[golden-rule ionisation rates on PBE orbitals with energies matched to HSE06] Al₃InP₄ (1.1 µm, 1e15 cm⁻³ doping): electron ionisation threshold energy = 3.80 eV